Simulation summary

At the r²SCAN+rVV10 level, RbAgUSe3 (space group Cmcm) (at 300 K) shows an isochoric heat capacity Cv of 1.42 MJ/(m³ K). At the r²SCAN+rVV10 level, C₁₁H₇Cl₃N₂O (space group No. 2) shows a me* of 5.30 m_0. According to r²SCAN+D3(BJ), Ga₂TeSe (space group No. 187) (-2.4% strain applied along the [112̄0] axis) has a strain energy per atom of 4.322 meV per atom and a uniaxial stress (tension positive) of -2.135 GPa. According to hybrid DFT (HSE06), the (100) surface of SrAl4O7 (space group C2/c) (ending in half a plane of SrO over AlO2, from the bulk band edges) has a surface electron affinity of 0.65 eV. At the DFT (r2SCAN) level, NbCu₃Se₂S₂ (space group No. 35) (remark: signs depend on the cell's orientation) shows a lattice contribution to the linear electro-optic coefficient r51 of 0.05 pm/V, a lattice contribution to the linear electro-optic coefficient r13 of 0.17 pm/V, a lattice contribution to the linear electro-optic coefficient r23 of -0.07 pm/V, a lattice contribution to the linear electro-optic coefficient r42 of -0.12 pm/V and a lattice contribution to the linear electro-optic coefficient r33 of -0.03 pm/V. At the Meep, on r²SCAN level, Tb₇Se₈ (space group No. 225) shows a 365 nm extinction ratio as a wire-grid polarizer of 8.0 dB and a WGP transmission T (λ = 365 nm) of 79 %. According to DFT (r2SCAN), CsKCu4F12 (space group I-4m2) has a largest local moment of 0.98 μ_B, a μ_0M_s of 0.00 T and an energetic preference for ferromagnetism over the lowest-lying alternative ordering of -45 meV per magnetic atom. At the hybrid DFT (HSE06) level, AgHoFr₂Br₆ (space group No. 225) (remark: 4f levels left out) shows a calculated E_gap of 4.49 eV. According to r²SCAN+D3(BJ), Sn₂TiZr₂Se₁₀ (space group No. 156) (-1.6% strain applied along the [11̄00] axis) has a strain energy per atom of 2.326 meV per atom and a uniaxial stress (tension positive) of -1.793 GPa. According to r²SCAN+rVV10, Cs₅SbS₄F₂ (space group No. 38) has a b-axis hole effective mass of 23 m_0 and a hole effective mass along [001] of 42 m_0. According to r²SCAN+rVV10, PdYF₆ (space group No. 2) has a D_calc of 4.58 g/cm^3, an E_compound − E_competing phases of 127 meV per atom and a cohesive energy per atom of 4.66 eV atom⁻¹. According to r²SCAN+rVV10 shifted to the HSE06 gap, stannite CdCu₂SiTe₄ has a refractive index at 589 nm (E ⊥ c) of 3.72 and a refractive index at 589 nm for light polarized along c of 3.92.